* orthorhombic Cs2P3 [#69]: r²SCAN+rVV10 shifted to the HSE06 gap theoretical E_onset − E_g 0.46 eV, photon energy at which the direct absorption coefficient reaches 10 μm⁻¹ 2.00 eV, optical absorption coefficient for vertical transitions at a wavelength of 589 nm 19 per μm, theoretical maximum power conversion efficiency of a 0.5 μm thick solar cell from direct absorption 19.1 %